CsRb2SbSe4 in I-4
functional: r²SCAN+rVV10 shifted to the HSE06 gap
refractive index at 589 nm (E ⊥ c): 2.10
refractive index nc at 589 nm: 2.07

Ba2ZrMoO6 in I4/mmm
functional: r²SCAN+U shifted to the HSE06 gap
refractive index at 589 nm (E ⊥ c): 2.39
refractive index nc at 589 nm: 2.35